According to DFT-PBE, monoclinic Ti6CN5 [C2/m, No. 12] has a unit-cell volume (Z = 2) of 232.1 Å³.

At the MACE-MPA-0 (machine-learned potential) level, Cs2LiInCl6 [Fm-3m] shows a cell volume of 1157 Å³, a number of atoms in the cell of 40 and a volume per atom of 28.92 Å³.

According to DFT (r2SCAN), tetragonal CsKIn2Pb2 [P4mm, No. 99] has a cell volume V (6 atoms) of 231.1 Å³.

According to rigid-ion Morse (force field), sodalite-type magnesium oxide has a volume of the conventional unit cell of 180.1 Å³, a number of atoms in the cell of 12 and a volume per atom of 15.01 Å³.

According to DFT-PBEsol, trigonal LaLu2Pt2 [P3m1, No. 156] has a cell volume V (Z = 1) of 120.9 Å³.

At the r2SCAN+rVV10 level, orthorhombic K2CuNbSe4 [Fddd, No. 70] shows a cell volume of 1816 Å³, a number of atoms in the cell of 64 and a volume per atom of 28.38 Å³.

According to MACE-MPA-0 (machine-learned potential), rhombohedral Al3BP4 [R3m, No. 160] has a cell volume (hexagonal axes, Z = 3) of 446.7 Å³.

According to PET-MAD (a learned potential that was trained on r2SCAN), at its own relaxed structure and not DFT's, orthorhombic lutetium monosilicide [Cmcm, No. 63] has a volume of the conventional unit cell of 157.5 Å³ and a number of formula units Z of 4.

According to EAM (force field), monoclinic WMo [P2_1/m, No. 11] has a volume of the conventional unit cell of 63.38 Å³ and a number of atoms in the cell of 4.

At the PET-OMat-S (machine-learned potential) level, monoclinic Zn2Ge2AsSb3 [C2, No. 5] shows a unit cell volume of 448.2 Å³, a number of atoms in the cell of 16 and a volume per atom of 28.01 Å³.

According to MS-B86bl, tetragonal Sr2NiZnN [P4/mmm, No. 123] has a unit cell volume of 108.5 Å³ and a number of atoms in the cell of 5.

According to r2SCAN+U, monoclinic MnAlO(PO4) [P2_1/c, No. 14] has a cell volume (32 atoms) of 419.5 Å³.

At the PET-OMat-S (machine-learned potential) level, Sc3Rh4Zn [R-3m] shows a cell volume (hexagonal axes) of 384.0 Å³ and a number of formula units Z of 3.

At the DFT-PBE level, FePtPd [P3m1] (remark: not the ground state) shows a unit cell volume (Z = 1) of 43.62 Å³.

At the r2SCAN+rVV10 level, tetragonal Ga4GeAs2Se [I-42m, No. 121] shows a volume of the unit cell (16 atoms) of 367.8 Å³.

According to DFT (r2SCAN), monoclinic cadmium aluminum selenide [C2, No. 5] has a volume of the conventional unit cell of 364.7 Å³ and a number of atoms in the cell of 14.

At the TM level, cubic HfRu2Ge [Fm-3m, No. 225] shows a cell volume (Z = 4) of 238.1 Å³ and a volume per atom of 14.88 Å³.

At the DFT (r2SCAN) level, tetragonal BaCu2S2 [I4/mmm, No. 139] shows a conventional cell volume of 191.1 Å³ and a number of atoms in the cell of 10.

According to DFT (r2SCAN), orthorhombic Hf3SiO [Cmcm, No. 63] has a unit cell volume (Z = 4) of 314.0 Å³.

At the HISS level, Ti2Cd [P63/mmc] (remark: doubtful: the run may have ended in a false, metastable or unconverged electronic or spin state) shows a unit cell volume of 112.9 Å³ and a number of formula units Z of 2.

At the r2SCAN+D3(BJ)+SOC level, monoclinic C6H8N2Se2 [P2_1/c, No. 14] shows a unit-cell volume of 413.6 Å³, a number of formula units Z of 2 and a volume per atom of 11.49 Å³.

At the DFT (r2SCAN) level, MnRuPdAl [F-43m] shows a cell volume V of 221.6 Å³ and a number of atoms in the cell of 16.

At the MACE-MPA-0 (machine-learned potential) level, Ta2WTiSi4 [Pmm2] shows a unit cell volume of 121.6 Å³ and a number of formula units Z of 1.

According to DFT-PBEsol, hexagonal LaRh3Al2 [P6/mmm, No. 191] has a cell volume of 102.6 Å³, a number of formula units Z of 1 and a volume per atom of 17.11 Å³.

According to MACE-MPA-0 (machine-learned potential), monoclinic Sr2Sn3O8 [C2/m, No. 12] has a volume of the conventional unit cell (26 atoms) of 401.2 Å³.

At the PET-OMat-S (machine-learned potential) level, tetragonal lanthanum dicarbide shows a unit cell volume (Z = 2) of 102.6 Å³ and a volume per atom of 17.10 Å³.

According to DFT-PBEsol, orthorhombic titanium monosilicide [Cmmm, No. 65] has a volume of the conventional unit cell (4 atoms) of 56.44 Å³.

At the vdW-DF level, antifluorite Na2Se [Fm-3m] shows a volume of the conventional unit cell of 334.4 Å³ and a number of formula units Z of 4.

At the r2SCANh level, monoclinic HgGaO2 [P2/m, No. 10] shows a unit-cell volume (Z = 4) of 245.6 Å³.

At the r2SCAN+rVV10 level, cubic Ac3GeBr3 [Pm-3m, No. 221] shows a volume of the conventional unit cell (7 atoms) of 253.3 Å³ and a volume per atom of 36.18 Å³.

At the DFT (r2SCAN) level, cubic ScFeCo2 [Fm-3m, No. 225] shows a conventional cell volume (Z = 4) of 212.3 Å³.

At the r2SCAN+rVV10 level, tetragonal nitinol [P4/nmm, No. 129] shows a volume of the unit cell (Z = 2) of 53.26 Å³ and a volume per atom of 13.32 Å³.